First-principles data

MgBr2 on BiClTe by r2SCAN+rVV10 with HSE06 band edges -> CBO (MgBr2 relative to BiClTe) 2.25 eV
W0.75Mo0.25Se2/ZrSe2 bilayer by r2SCAN+rVV10 with HSE06 band edges -> CBO (W0.75Mo0.25Se2 relative to ZrSe2) 1.26 eV
MgCl2 on PtO2 by r2SCAN+rVV10 with HSE06 band edges -> CBO (MgCl2 relative to PtO2) 3.09 eV
W0.75Mo0.25Te2/PtSTe bilayer by r2SCAN+rVV10 with HSE06 band edges -> CBO (W0.75Mo0.25Te2 relative to PtSTe) 0.0784 eV